Calculated properties

We ran r²SCAN+rVV10 on In₂CaBa₂As₄ (C2/m) (at 300 K) and found that its lattice thermal conductivity κL is 1.6 W m-1 K-1, its lattice contribution to thermal conductivity in the isotopically pure limit is 1.6 W m-1 K-1, its phonon thermal conductivity κph in grains of size 100 nm is 1.1 W m-1 K-1, its lattice thermal diffusivity (D_lat) is 1.1 mm²/s, its ρc_v is 1.40 MJ/(m³ K) and its mode-heat-capacity-weighted average anharmonic linewidth as a percentage of frequency is 2.8.
When InAg₂BS₄ (I4̄) (at 300 K) is calculated with DFT (r2SCAN), the phonon frequency at 50% of cumulative κ_lat (grain size 100 nm) is 41 1/cm and the phonon frequency at 90% of cumulative κ_lat (grain size 100 nm) is 165 1/cm.
When Al₃Ga₂La₃O₁₂ (I4₁/acd) is calculated with DFT (r2SCAN), the B0 is 168 GPa.
We ran r²SCAN+rVV10 with HSE06 band edges on Ba on K's site in KLaS2 (R-3m) and found that its (+/0) defect level above the top of the valence band is 3.42 eV and its donor ionization energy (+/0) is 0.07 eV.
We ran DFT (r2SCAN) on In₂₀Ni₁₁Y₄ (C2/m) and found that its enthalpy of formation is -0.36 eV atom⁻¹.
We ran DFT (r2SCAN) on ilmenite-type ZnGeO₃ (+1.5% shear strain between [1-100] and [0001]) and found that its me* is 0.25 m_e.
We ran r²SCAN+SOC on positive charge carriers (holes) in Sr₂BaSi₃O₉ (P1̄) and found that its S (300 K, doping 1e+18 cm⁻³) is 698 uV/K, its S (300 K, doping 1e+19 cm⁻³) is 500 uV/K, its S (300 K, doping 1e+20 cm⁻³) is 301 uV/K and its S (300 K, doping 1e+21 cm⁻³) is 98 uV/K.
We ran r²SCAN+rVV10 on BiY₄Sb₂As (P2/m) and found that its principal component of the electric field gradient at the bismuth site is -1.49 ×10²¹ V/m², its quadrupole asymmetry parameter for bismuth is 0.76, its Bi quadrupolar coupling magnitude is 15.3 MHz, its highest Bi NQR frequency is 2.42 MHz, its principal component of the electric field gradient at the arsenic site is -0.66 ×10²¹ V/m² and its quadrupole asymmetry parameter for arsenic is 0.59.
When RhGaNiO₄ (P4₁22) is calculated with r²SCAN+U, the volume per atom is 10.4 Å³/atom.
When Si₄C₃Ge (I4̄2m) (at 5 GPa) is calculated with DFT-PBEsol, the lowest optical phonon frequency at Γ (imaginary shown as negative) is 205.8 1/cm.
We ran DFT (r2SCAN) on FeTaB₄ (P6/mmm) and found that its plasma frequency is 2.66 eV, its Fermi velocity vF (rms) is 3.44 ×10⁵ m/s, its ρ0λ product is 26.2 ×10⁻¹⁶ Ω m², its ωp,min is 2.63 eV, its maximum plasma frequency is 2.71 eV and its ρλ product along the best axis is 25.5 ×10⁻¹⁶ Ω m².
We ran DFT (r2SCAN) on Au₂La₃O (C2/c) and found that its bare intraband plasma frequency ħω_p is 2.36 eV, its smallest principal Drude plasma energy ħω_p is 2.08 eV, its first (lowest) plasmon energy is 11.77 eV, its plasmonic figure of merit −ε′/ε″ at 633 nm is 0.54, its percentage of solar radiation absorbed by an opaque slab is 45 % and its visible transmittance T_vis at a film thickness of 10 nm is 48 %.